Simulation summary

SrZn₂N₂ (P-3m1)
functional: rVV10
unit cell volume (Z = 1): 70.06 Å³

La₂RuAlO₆ (Fm-3m)
functional: r²SCAN
unit cell volume (40 atoms): 462.6 Å³